{"formula": "ScNbNi₂Sn₂", "sg": "R3m", "xc": "derived from HSE06, and from the study of doping limits (r2SCAN, against HSE06's band edges)", "energy difference between the n-type and p-type doping limits [eV]": 0.99}
{"formula": "Mg₂HgTe₃", "sg": "Cc", "xc": "derived from HSE06, and from the study of doping limits (r2SCAN+rVV10, against HSE06's band edges)", "energy difference between the n-type and p-type doping limits [eV]": 1.53}